theta-Al2Cu
functional: PBEsol
unit cell volume (Z = 4): 176.6 Å³
volume per atom: 14.71 Å³

Fe5GaAl2 (#139)
functional: r2SCAN
remark: doubtful: it relaxed to a cell whose proportions differ from the given one's by over 8%
unit cell volume: 199.8 Å³
number of formula units Z: 2